Formula, Space group, System, Functional, Remark, Result
Mg3In2F8, "C2/m, monoclinic", -, r2SCAN+rVV10, -, phonon free energy Fph(50 K) 50 meV/atom; phonon free energy Fph(100 K) 47 meV/atom; phonon free energy Fph(200 K) 33 meV/atom; phonon free energy Fph(298 K) 11 meV/atom; phonon free energy Fph(600 K) -97 meV/atom; phonon free energy Fph(1000 K) -298 meV/atom
Nb6MnRu5, Immm, -, r²SCAN, -, average partial charge on niobium by Bader partitioning 1.03 e; average partial charge on manganese by Bader partitioning -0.33 e; average partial charge on ruthenium by Bader partitioning -1.17 e
TlBa2Sr2V3O12, "R-3m, rhombohedral", -, HSE06, -, computed VBM–CBM gap 4.71 eV
BaSrZr2SeS5, "Pmc21, orthorhombic", -, HSE06, -, magnetization M 0.00 μB/atom
AuAl, "Cmcm, orthorhombic", -, PBEsol, -, volume 16.8 Å3/atom
La2O2Te, P-3m1, -, PBEsol, -, CBM effective mass 0.70 m₀
Sr2OIF, "Cmme, orthorhombic", -, r2SCAN+rVV10, -, density-of-states mass of conduction electrons 0.50 m₀; effective density of states in the conduction band at 300 K 9e+18 cm⁻³; ΔE to next CB 0.02 eV; hole effective mass 2.9 m₀; valence band DOS mass 5.4 m₀; effective DOS Nv (T = 300 K) 3.2e+20 cm⁻³
Mg6In5Al, "Immm, orthorhombic", -, r²SCAN, -, bare intraband plasma frequency ħω_p 8.79 eV; unscreened plasma energy (minimum over polarisation directions) 8.20 eV; lowest-energy plasmon 11.76 eV; localised surface plasmon Q factor (−ε1/ε2) for 633 nm light 0.83; solar energy absorption of an opaque layer 17 %; visible light transmission (VLT) through a 10 nm film 12 %
Co2Be3(010) slab, "Cmcm, orthorhombic", -, r²SCAN, -, surface formation energy 2.37 J/m2
Rh4IrPt5, P-1, -, r²SCAN, "metallic, and in good metals electrons carry most of the heat", "bulk/shear modulus ratio 2.34; longitudinal speed of sound 4.99 km s⁻¹; shear sound velocity 2.60 km s⁻¹; average sound velocity 2.91 km s⁻¹; Debye temperature θD 355 K; κL,min 0.95 W/m-K"
Nb2VN3, P63/mmc, -, r²SCAN, -, bulk elastic modulus 306 GPa
LaGaO3/BiAlO3 on BiAlO3(001), -, -, a dielectric-dependent hybrid with spin–orbit coupling, -, valence band offset ΔEv (positive if lower in BiAlO3) -1.071 eV; computed energy gap of LaGaO3 5.243 eV; computed energy gap of BiAlO3 2.973 eV
Mn4FePtNi4, "P4mm, tetragonal", "+1.6% equibiaxial strain in (001), other strain components zero", PBEsol, -, "near-Fermi-level density of states (DOS, window half-width ≈ 0.2 eV) 0.862 states/eV per atom; spin polarization around the Fermi energy -27.39 %; largest single-site spin moment (m_max) 3.485 μB; energy relative to the unstrained structure 7.351 meV/atom; average in-plane stress (σxx + σyy)/2 (tensile > 0) 5.877 GPa"
Mn5Al2B2, "Cmce, orthorhombic", -, r²SCAN, -, bulk elastic modulus 122 GPa
Tl3CaCu2F9, "P-3m1, trigonal", -, HSE06, -, max abs(m) in Cu atomic spheres 0.86 μB
AgCrS2, "P63/mmc, hexagonal", -, r2SCAN with spin–orbit coupling, -, magnetocrystalline anisotropy K -0.34 MJ/m³; anisotropy energy E_ani -0.17 meV per magnetic atom
Y8NiSe3S4, R-3m, -, r²SCAN, -, ωp 2.66 eV; Fermi velocity vF (rms) 4.35 ×10⁵ m/s; product of electrical resistivity ρ and carrier mean free path λ 35.2 ×10⁻¹⁶ Ω m²; minimum plasma frequency 2.48 eV; plasma frequency along the direction where it is highest 2.74 eV; resistivity scaling figure of merit ρλ for the best axis 32.8 ×10⁻¹⁶ Ω m²
LiAuI2, R-3m, -, r2SCAN+rVV10, -, density-of-states mass of conduction electrons 0.60 m₀; effective density of states in the conduction band at 300 K 1.2e+19 cm⁻³; ΔE to next CB 2.64 eV; hole effective mass 1.0 m₀; valence band DOS mass 3.9 m₀; effective DOS Nv (T = 300 K) 2e+20 cm⁻³
CsSrBiBr6, "P312, trigonal", ε_biax = +0.8% in the (11-20) plane, PET-OMat-S+D3(BJ) (machine-learned potential), -, volume 43.1 Å3/atom
Cs2PbCu2Br6, "C2/m, monoclinic", -, r2SCAN+rVV10, -, volume 34.2 Å3/atom
La5ScIn6, "Immm, orthorhombic", -, r²SCAN, -, bulk elastic modulus 53 GPa
Sr3CaO4, "Cmmm, orthorhombic", -, r²SCAN, -, energy above hull (E_hull) 27 meV/atom; cohesive energy per atom 5.36 eV/atom; density 4.66 g/cm³
Ba3Ti2MnO9, "P-3m1, trigonal", -, PBEsol+SOC, -, magnetization M 0.20 μB/atom
AcMgPuO6, "P312, trigonal", -, r2SCAN+U, -, electric field gradient Vzz at O 5.04 ×10²¹ V/m²; electric field gradient asymmetry η at the oxygen nucleus 0.03; magnitude of the O quadrupole coupling constant 3.12 MHz; highest zero-field quadrupole resonance frequency of the O nuclei 0.936 MHz
Ca4PtAu3, "Pmm2, orthorhombic", -, r²SCAN, -, reflectance (λ = 450 nm) 45 %; reflectance (λ = 550 nm) 44 %; reflectance (λ = 633 nm) 42 %; reflectance (λ = 650 nm) 42 %
AlTa(PO4)2(SO4), "Cc, monoclinic", -, r²SCAN, -, average volume of aluminum atoms by Bader partitioning 3.2 Å3; average volume of tantalum atoms by Bader partitioning 9.0 Å3; average volume of phosphorus atoms by Bader partitioning 2.7 Å3; average volume of sulfur atoms by Bader partitioning 3.3 Å3; average volume of oxygen atoms by Bader partitioning 15.9 Å3
Mg2STe, "P3m1, trigonal", -, CAM-B3LYP, -, min. optical phonon freq. at Γ (imag. as negative) 72.76 cm^-1
TiPtAl2, "P4/mmm, tetragonal", -, MACE-MPA-0 (machine-learned potential), -, bulk elastic modulus 154 GPa
Au3Sn2Sb2, "C2/m, monoclinic", 119Sn Mössbauer effect, r2SCAN+rVV10, -, Sn isomer shift δ (vs. CaSnO3 or SnO2) 2.47 mm/s; tin quadrupole splitting Δ -0.80 mm/s; electric field gradient Vzz at Sn 9.67 ×10²¹ V/m²; electric field gradient asymmetry η at the tin nucleus 0.08
TmRhB4, "Pbam, orthorhombic", -, r²SCAN, -, heat of formation -0.70 eV/atom
AgAuCd2, "Fm-3m, cubic", -, r²SCAN, -, Ag 4d electron count per atom (filled states) 9.9; band center ε_4d − EF of occupied Ag states -5.20 eV; Au 5d electron count per atom (filled states) 9.8; band center ε_5d − EF of occupied Au states -4.77 eV; Cd 4d electron count per atom (filled states) 10; band center ε_4d − EF of occupied Cd states -9.44 eV
MgScZr, "P4/nmm, tetragonal", -, PBEsol, -, bulk elastic modulus 60 GPa